Ba4Mn3HfO12 [R-3m] / r2SCAN+U / phonon entropy at 50 K: 34 J/(mol K) / phonon entropy at 100 K: 118 J/(mol K) / phonon entropy at 200 K: 290 J/(mol K) / phonon entropy at 298 K: 432 J/(mol K) / phonon entropy at 600 K: 738 J/(mol K) / phonon entropy at 1000 K: 982 J/(mol K)
lithium chromium chloride Li2CrCl4 [No. 15] / r2SCAN+U / phonon entropy at 50 K: 21.0 J/(mol K) / phonon entropy at 100 K: 69.3 J/(mol K) / phonon entropy at 200 K: 154.7 J/(mol K) / phonon entropy at 298 K: 216.3 J/(mol K) / phonon entropy at 600 K: 332.5 J/(mol K) / phonon entropy at 1000 K: 420.7 J/(mol K)
iron(III) molybdate (Fe2Mo3O12) [No. 60] / harmonic phonons (r2SCAN+U, with PBEsol+U's Born charges) / r2SCAN+U top-to-bottom frequency ratio of the first phonon gap (1 if gapless): 1.86 / r2SCAN+U ZPE: 71.5 meV/atom / vibrational entropy at 298 K (r2SCAN+U): 366 J/(mol K) / vibrational heat capacity Cv at 298 K from r2SCAN+U harmonic phonons: 314 J/(mol K)
Lu2GeO5 [Pnma] / r²SCAN / phonon entropy at 50 K: 11.2 J/(mol K) / phonon entropy at 100 K: 40.8 J/(mol K) / phonon entropy at 200 K: 104.8 J/(mol K) / phonon entropy at 298 K: 159.2 J/(mol K) / phonon entropy at 600 K: 279.2 J/(mol K) / phonon entropy at 1000 K: 376.0 J/(mol K)
vanadium molybdenum telluride V2MoTe6 [No. 12] / r2SCAN+rVV10 / E_hull: 122 meV/atom / E_coh per atom: 3.78 eV/atom / N(EF): 0.18 per eV per atom / unenhanced Sommerfeld coefficient γ: 3.87 mJ/(mol K²) / crystal density: 6.87 g cm⁻³ / ΔHf (incl. SOC): -0.341 eV/atom
ScMg6Zr intermetallic [No. 123] / r²SCAN / E_hull: 10 meV/atom / E_coh per atom: 2.52 eV/atom / N(EF): 0.26 per eV per atom / unenhanced Sommerfeld coefficient γ: 4.80 mJ/(mol K²) / crystal density: 2.60 g cm⁻³
iridium zinc germanide IrZnGe2 [No. 63] / r²SCAN / E_hull: 45 meV/atom / E_coh per atom: 4.28 eV/atom / N(EF): 0.31 per eV per atom / unenhanced Sommerfeld coefficient γ: 2.96 mJ/(mol K²) / crystal density: 10.44 g cm⁻³ / ΔHf (incl. SOC): -0.184 eV/atom
Hf4RhIn intermetallic [No. 123] / PBEsol+DMFT / Sommerfeld coefficient γ: 10.626 mJ/(mol K²)
La2In3Sn3 intermetallic [No. 47] / r²SCAN / E_hull: 0.0 meV/atom / E_coh per atom: 3.71 eV/atom / N(EF): 0.47 per eV per atom / unenhanced Sommerfeld coefficient γ: 8.80 mJ/(mol K²) / crystal density: 7.42 g cm⁻³ / ΔHf (incl. SOC): -0.603 eV/atom
lanthanum rhodium phosphide LaRh2P2 [No. 129] / r²SCAN / isochoric heat capacity CV at T = 50 K: 29.5 J/(mol K) / isochoric heat capacity CV at T = 100 K: 70.0 J/(mol K) / isochoric heat capacity CV at T = 200 K: 104.0 J/(mol K) / isochoric heat capacity CV at T = 298 K: 114.5 J/(mol K) / isochoric heat capacity CV at T = 600 K: 122.0 J/(mol K) / isochoric heat capacity CV at T = 1000 K: 123.5 J/(mol K)
BaTeSe2 [No. 6] / r2SCAN+rVV10 / E_hull: 19 meV/atom / E_coh per atom: 3.76 eV/atom / N(EF): 0.06 per eV per atom / unenhanced Sommerfeld coefficient γ: 0.56 mJ/(mol K²) / crystal density: 5.60 g cm⁻³ / ΔHf (incl. SOC): -1.225 eV/atom
IrMn7 [Fm-3m] / PBEsol+DMFT / Sommerfeld coefficient γ: 65.984 mJ/(mol K²)
LiMgCoPb intermetallic [No. 216] / PBEsol+DMFT / Sommerfeld coefficient γ: 10.632 mJ/(mol K²)
barium bismuth oxide Ba5Bi3O [No. 140] / r2SCAN+rVV10 / isochoric heat capacity CV at T = 50 K: 143.1 J/(mol K) / isochoric heat capacity CV at T = 100 K: 188.1 J/(mol K) / isochoric heat capacity CV at T = 200 K: 212.4 J/(mol K) / isochoric heat capacity CV at T = 298 K: 218.7 J/(mol K) / isochoric heat capacity CV at T = 600 K: 223.2 J/(mol K) / isochoric heat capacity CV at T = 1000 K: 224.1 J/(mol K)
LiMnC [Pbcm], double counting: fixed, bands: pbesol, kelvin: 600 / PBEsol+DMFT at 600 K with a fixed double counting / magnetic-ion contribution to the states at the poorer edge of the DMFT gap (0 if there is no gap or a wide band sets it): 0.00 % / electronic heat capacity coefficient by DMFT: 23.1 mJ/(mol K²)
cubic strontium difluoride (SrF2) [No. 225] / r²SCAN / phonon entropy at 50 K: 4.8 J/(mol K) / phonon entropy at 100 K: 21.0 J/(mol K) / phonon entropy at 200 K: 55.5 J/(mol K) / phonon entropy at 298 K: 81.3 J/(mol K) / phonon entropy at 600 K: 130.8 J/(mol K) / phonon entropy at 1000 K: 168.6 J/(mol K) [experiment: standard entropy 82.1 J/(mol K) (298 K)]
Sc6GeTe5 [No. 12] / r²SCAN / E_hull: 14 meV/atom / E_coh per atom: 4.57 eV/atom / N(EF): 0.64 per eV per atom / unenhanced Sommerfeld coefficient γ: 18.1 mJ/(mol K²) / crystal density: 5.45 g cm⁻³ / ΔHf (incl. SOC): -1.283 eV/atom
vanadium molybdenum germanide V2MoGe [No. 131] / r²SCAN / E_hull: 20 meV/atom / E_coh per atom: 5.06 eV/atom / N(EF): 0.39 per eV per atom / unenhanced Sommerfeld coefficient γ: 3.64 mJ/(mol K²) / crystal density: 8.09 g cm⁻³
magnesium beryllium selenide Mg3BeSe4 [No. 215] / LDA / average electronic part of the relative permittivity: 5.157 / mean coefficient of linear thermal expansion at T = 300 K: 5.596 10⁻⁶/K / thermodynamic Grüneisen parameter γth at 300 K: 0.604 / CP(T = 300 K): 178.72 J/(mol K) / entropy at 298.15 K: 239.60 J/(mol K) / isotropically averaged refractive index n(λ → ∞): 2.271
barium metasilicate (BaSiO3) [No. 15] / r²SCAN / phonon entropy at 50 K: 9.5 J/(mol K) / phonon entropy at 100 K: 31.5 J/(mol K) / phonon entropy at 200 K: 71.5 J/(mol K) / phonon entropy at 298 K: 103.5 J/(mol K) / phonon entropy at 600 K: 174.0 J/(mol K) / phonon entropy at 1000 K: 233.0 J/(mol K) [experiment: BaSiO3 (orthorhombic, P212121): standard entropy 110 J/(mol K)]
cobalt aluminum germanide CoAl6Ge2 [No. 174] / PBEsol+DMFT / Sommerfeld coefficient γ: 6.183 mJ/(mol K²)
Sr2Pd6BAs [No. 166] / r²SCAN / E_hull: 32 meV/atom / E_coh per atom: 4.38 eV/atom / N(EF): 0.48 per eV per atom / unenhanced Sommerfeld coefficient γ: 11.3 mJ/(mol K²) / crystal density: 8.06 g cm⁻³
Hf4NiP [P4/mcc] / r²SCAN / E_hull: 64 meV/atom / E_coh per atom: 6.26 eV/atom / N(EF): 0.74 per eV per atom / unenhanced Sommerfeld coefficient γ: 10.50 mJ/(mol K²) / crystal density: 12.5 g cm⁻³ / ΔHf (incl. SOC): -0.680 eV/atom
copper(II) tantalate (CuTa2O6) [No. 14], element: Cu / a learned potential, harmonic, on a structure that the potential relaxed and DFT didn't / ω_upper/ω_lower of the lowest phonon gap (MLIP, 1 if none): 1 / ZPE (MLIP): 67.6 meV/atom / vibrational entropy at 298 K from a machine-learning potential: 181.8 J/(mol K) / Cu-projected average phonon frequency ⟨ω⟩ (ML potential): 190 cm-1
MgRuP [Pnma] / r2SCAN, quasi-harmonic to first order, at constant pressure, with the electrons' part, if any / heat capacity at constant pressure at 300 K (r2SCAN): 68.4 J/(mol K)
RuAl14 [P42/mnm] / r²SCAN / E_hull: 100 meV/atom / E_coh per atom: 3.83 eV/atom / N(EF): 0.40 per eV per atom / unenhanced Sommerfeld coefficient γ: 14.2 mJ/(mol K²) / crystal density: 3.37 g cm⁻³
platinum cadmium phosphide Pt5CdP [No. 123] / r²SCAN / E_hull: 0.0 meV/atom / E_coh per atom: 5.11 eV/atom / N(EF): 0.39 per eV per atom / unenhanced Sommerfeld coefficient γ: 6.51 mJ/(mol K²) / crystal density: 16.9 g cm⁻³ / ΔHf (incl. SOC): -0.371 eV/atom
LaCo6Si4 [P-6m2] / r²SCAN / E_hull: 44 meV/atom / E_coh per atom: 5.07 eV/atom / N(EF): 0.39 per eV per atom / unenhanced Sommerfeld coefficient γ: 10.1 mJ/(mol K²) / crystal density: 7.23 g cm⁻³
strontium iridium bismuth nitride Sr2IrBiN [No. 123] / r2SCAN+rVV10 / E_hull: 67 meV/atom / E_coh per atom: 4.54 eV/atom / N(EF): 0.43 per eV per atom / unenhanced Sommerfeld coefficient γ: 5.10 mJ/(mol K²) / crystal density: 8.00 g cm⁻³ / ΔHf (incl. SOC): -0.784 eV/atom
amorphous Fe67P18Si10B5 / r²SCAN (remark: a learned potential made the glass) / lattice vibrational entropy at 300 K: 3.19 k_B per atom / zero-point energy: 44.3 meV/atom
gadolinium nickel copper silicide GdNiCuSi2 [No. 119] / r²SCAN / E_hull: 6 meV/atom / E_coh per atom: 5.10 eV/atom / N(EF): 0.34 per eV per atom / unenhanced Sommerfeld coefficient γ: 4.00 mJ/(mol K²) / crystal density: 7.26 g cm⁻³
Ti3C2N [No. 71] / PBEsol+DMFT at 600 K with a fixed double counting / magnetic-ion contribution to the states at the poorer edge of the DMFT gap (0 if there is no gap or a wide band sets it): 0.00 % / electronic heat capacity coefficient by DMFT: 3.876 mJ/(mol K²)